Calculated properties

DFT-r2SCAN gives double perovskite NaBa2IO6 an enthalpy of formation of -2.00 eV/atom.

r2SCAN+rVV10 gives cubic Rb2GeF6 (space group Fm-3m, no. 225) an enthalpy of formation of -3.04 eV/atom.

DFT-PBEsol gives lithium radium zinc oxide (Li2RaZn2O4) (space group C2/m, no. 12) an enthalpy of formation of -1.83 eV/atom.

DFT-PBE gives sodium lithium nickel hydride (Na2LiNiH6) (space group Fm-3m, no. 225) an enthalpy of formation of -0.18 eV/atom.